[r2SCAN] orthorhombic Ga2TaAsO8 (Cmmm): longest distance from As to its first shell of neighbours = 1.859 Å
[r2SCAN] cubic Rh2CrGa (Fm-3m) (remark: metallic, and in good metals electrons carry most of the heat): bulk over shear modulus = 4.43, longitudinal sound speed = 5.19 km/s, transverse sound speed = 2.16 km/s, mean sound speed = 2.45 km/s, Debye temperature = 305 K, minimum lattice thermal conductivity = 0.93 W/(m K)
[r2SCAN] scheelite-type PbWO4: electron effective mass = 1.10 electron masses
[r2SCAN+U shifted to the HSE06 gap] monoclinic Mg(VO)2(PO4)2 (P21/c): refractive index at long wavelengths = 1.85, electronic permittivity = 3.42, refractive index at 589 nm = 1.89, birefringence at long wavelengths = 0.217, birefringence at 589 nm = 0.243, Abbe number = 29
[r2SCAN] trigonal CsNaSeF6 (P312): field gradient Vzz (Cs) = -7.33 ×10²¹ V/m², field gradient's asymmetry (Cs) = 0.00, quadrupole coupling size (Cs) = 0.608 MHz, highest NQR line (Cs) = 0.130 MHz, field gradient Vzz (Na) = 0.74 ×10²¹ V/m², field gradient's asymmetry (Na) = 0.00
[HSE06] tetragonal NaHg2GaS4 (I-42m), +2.25% biaxial strain in the (001) plane: strain normal to the (001) plane = -3.859 %
[r2SCAN] orthorhombic BaCoAl4 (Pmma): colour CIELAB (L*) = 76, colour CIELAB (a*) = -2, colour CIELAB (b*) = 1, colour CIELAB (C*) = 2
[rVV10] tetragonal W2Mo5 (I4/mmm) (remark: doubtful): density of states within about 0.2 eV of the Fermi level = 0.529 states/eV per atom
[r2SCAN+rVV10] monoclinic ordered Sn0.25Ge0.75S (Pm): highest phonon frequency = 334 cm-1, highest longitudinal phonon frequency at gamma = 334 cm-1, mean phonon frequency = 172 cm-1, Debye temperature of the mean phonon frequency = 330 K, widest phonon gap = 45 cm-1, zero point energy = 32.0 meV/atom
[r2SCAN] hexagonal PtGa (P63/mmc): nearest neighbours (Pt–Ga) = 2.57 Å
[r2SCAN] monoclinic Dy2W3O12 (C2/c), at 300 K: lattice thermal conductivity = 1.9 W/(m K), isotopically pure lattice thermal conductivity = 1.9 W/(m K), lattice thermal conductivity in 100 nm grains = 1.6 W/(m K), lattice thermal diffusivity = 0.82 mm²/s, isochoric heat capacity = 2.29 MJ/(m³ K), heat capacity weighted anharmonic linewidth percent of frequency = 2.7
[r2SCAN+rVV10] trigonal Nb5N4 (P31m): magnetic moment = 0.0 μB per atom